w-aluminium nitride, -2.25% uniaxial strain along [11-20], other dimensions held | GW (G0W0@PBEsol) | computed electronic band gap: 6.05 eV; vs experimental value: unstrained AlN (2H, P63mc): band gap 6.2 eV (300 K)
Na<sub>2</sub>Ni(SeO<sub>4</sub>)<sub>2</sub>·2H<sub>2</sub>O (space group No. 2) | r²SCAN+U | computed electronic band gap: 4.09 eV
zinc-blende gallium monoarsenide (space group No. 216) | WC | computed electronic band gap: 0.36 eV; vs experimental value: band gap 1.4 eV (zincblende)
K<sub>2</sub>O<sub>7</sub>Zn<sub>6</sub> (space group No. 136) | r²SCAN | computed electronic band gap: 1.37 eV
TlSn2F7 (space group P312) | HSE | computed electronic band gap: 3.52 eV
Na2CdS2 (space group P21/c) | r²SCAN | computed electronic band gap: 2.27 eV
CsORb (space group No. 189) | r²SCAN+rVV10 | computed electronic band gap: 2.40 eV
zinc tin nitride (space group No. 14) | DFT-LDA | computed electronic band gap: 0.21 eV
B<sub>4</sub>IrLuRh<sub>3</sub> (space group No. 11) | r²SCAN | computed electronic band gap: 0.00 eV
N<sub>2</sub>Sr<sub>2</sub>Zn (space group No. 139), -1% biaxial strain in the (100) plane | DFT-LDA | computed electronic band gap: 0.70 eV
cubic lanthanum(III) hydride | DFT-LDA | computed electronic band gap: 0.00 eV; vs experimental value: optical gap 1.87 eV
CaNi<sub>2</sub>P<sub>2</sub> (space group No. 139), on the lattice of CaNi2Si2 | DFT-LDA | computed electronic band gap: 0.00 eV